monoclinic Ba3Pb(SO4)4 in Pm by r2SCAN → mh* along b 13 m0, effective hole mass along a direction tilted 17° from the normal to the b–c plane 17 m0, mh* (17° from c) 35 m0
monoclinic Cs2K4Cu2O5 in C2/m by r2SCAN → mh* along b 10 m0, effective hole mass along a direction tilted 17° from the normal to the b–c plane 11 m0, mh* (17° from c) 26 m0
C32H26F10N2O4 in P-1 by r2SCAN+rVV10 → effective hole mass parallel to a 12 m0, m*h (8° off [1−1−1]) 42 m0
tetragonal CsNpO4 in P4/mmm by r2SCAN → in-plane (ab) hole effective mass 3.1 m0, hole eff. mass (c direction) 1.4 m0
rhombohedral LiScIn4S8 in R3m by r2SCAN → in-plane (ab) hole effective mass 1.5 m0, hole eff. mass (c direction) 3.0 m0
orthorhombic BaF3 in Pmmn by r2SCAN → mh* along b 3.3 m0, hole eff. mass (c direction) 3.8 m0, effective hole mass parallel to a 9.5 m0
triclinic MgTi8O16 in P1 by r2SCAN+U → hole mass mh at 8° off the b-axis 2.1 m0, mh* (19° from c) 8.2 m0, effective hole mass along a direction tilted 19° from the normal to the b–c plane 19 m0
BaPr2PtO5 in P4/mbm by r2SCAN → in-plane (ab) hole effective mass 5.2 m0, hole eff. mass (c direction) 1.3 m0
orthorhombic LaMn2CmO6 in Pmc2_1 by r2SCAN+U → effective hole mass parallel to a 2.1 m0, hole eff. mass (c direction) 2.4 m0, mh* along b 2.8 m0
monoclinic Na2UNp2S6 in C2/m by r2SCAN+rVV10 → mh* along b 0.91 m0, effective hole mass parallel to a 0.94 m0, mh* (⊥ ab plane) 19 m0
orthorhombic SrCdGa4O8 in Imm2 by r2SCAN → effective hole mass parallel to a 1.8 m0, mh* along b 5.7 m0, hole eff. mass (c direction) 18 m0
rhombohedral CaIrF6 in R-3 by r2SCAN → in-plane (ab) hole effective mass 14 m0, hole eff. mass (c direction) 12 m0